{"formula": "orthorhombic UYLiS4", "sg": "Imma", "xc": "r2SCAN+rVV10", "nearest neighbours (Li–S) [Å]": 2.54, "nearest neighbours (U–S) [Å]": 2.69, "nearest neighbours (Y–S) [Å]": 2.73}
{"formula": "monoclinic Au11NiBa", "sg": "C2/m", "xc": "r²SCAN", "nearest neighbours (Ni–Au) [Å]": 2.70, "nearest neighbours (Au–Au) [Å]": 2.75, "nearest neighbours (Ba–Au) [Å]": 3.30}
{"formula": "Ta4GeC2As", "sg": "P-6m2", "xc": "r²SCAN", "nearest neighbours (Ta–C) [Å]": 2.21, "nearest neighbours (Ta–As) [Å]": 2.65, "nearest neighbours (Ta–Ge) [Å]": 2.68}
{"formula": "rhombohedral TcAc6O12", "sg": "R-3", "xc": "r²SCAN", "nearest neighbours (Tc–O) [Å]": 1.95, "nearest neighbours (Ac–O) [Å]": 2.42}
{"formula": "tetragonal Ga2VZr2", "sg": "P4/mbm", "xc": "r²SCAN", "nearest neighbours (Ga–Ga) [Å]": 2.49, "nearest neighbours (Zr–Ga) [Å]": 2.72, "nearest neighbours (V–Ga) [Å]": 2.75}
{"formula": "triclinic C12H13NO4S", "sg": "P-1", "xc": "r2SCAN+rVV10", "nearest neighbours (H–N) [Å]": 1.02, "nearest neighbours (C–H) [Å]": 1.08, "nearest neighbours (C–O) [Å]": 1.23, "nearest neighbours (C–C) [Å]": 1.38, "nearest neighbours (O–S) [Å]": 1.45}
{"formula": "monoclinic In2Pd8Mg", "sg": "C2/m", "xc": "r²SCAN", "nearest neighbours (Pd–In) [Å]": 2.68, "nearest neighbours (Mg–Pd) [Å]": 2.69, "nearest neighbours (Pd–Pd) [Å]": 2.74}
{"formula": "scheelite-type Mo2NdNaO8", "xc": "r²SCAN", "nearest neighbours (Mo–O) [Å]": 1.78, "nearest neighbours (Nd–O) [Å]": 2.45, "nearest neighbours (Na–O) [Å]": 2.50}
{"formula": "tetragonal AlRu2Ge", "sg": "P4/mmm", "xc": "r²SCAN", "nearest neighbours (Ru–Al) [Å]": 2.58, "nearest neighbours (Ru–Ge) [Å]": 2.58}
{"formula": "tetragonal PdMg3Sc4", "sg": "P4/mmm", "xc": "r²SCAN", "nearest neighbours (Sc–Pd) [Å]": 2.88, "nearest neighbours (Sc–Mg) [Å]": 3.09}
{"formula": "cubic RhMnTi2", "sg": "Fm-3m", "xc": "r²SCAN", "nearest neighbours (Ti–Mn) [Å]": 2.62, "nearest neighbours (Ti–Rh) [Å]": 2.62}
{"formula": "triclinic Si3CCl8", "sg": "P-1", "xc": "r2SCAN+rVV10", "nearest neighbours (Si–C) [Å]": 1.91, "nearest neighbours (Si–Cl) [Å]": 2.02}
{"formula": "monoclinic BeK2Cl4", "sg": "P2_1/m", "xc": "r2SCAN+rVV10", "nearest neighbours (Be–Cl) [Å]": 2.02, "nearest neighbours (K–Cl) [Å]": 3.03}
{"formula": "trigonal RhPCl2", "sg": "P3m1", "xc": "r2SCAN+rVV10", "nearest neighbours (P–Cl) [Å]": 2.01, "nearest neighbours (Rh–P) [Å]": 2.25, "nearest neighbours (Rh–Cl) [Å]": 2.57}
{"formula": "monoclinic In2Co3O8", "sg": "C2/m", "xc": "r²SCAN", "nearest neighbours (Co–O) [Å]": 1.85, "nearest neighbours (In–O) [Å]": 2.10}
{"formula": "monoclinic Hg2AgCs2Br8", "sg": "C2/m", "xc": "r2SCAN+rVV10", "nearest neighbours (Hg–Br) [Å]": 2.47, "nearest neighbours (Ag–Br) [Å]": 2.60, "nearest neighbours (Cs–Br) [Å]": 3.60}